Simulation summary

* rhombohedral GaP3 in R-3m, rhombohedral: DFT-r2SCAN unit-cell volume (hexagonal axes) 428.1 Å³, number of atoms in the cell 24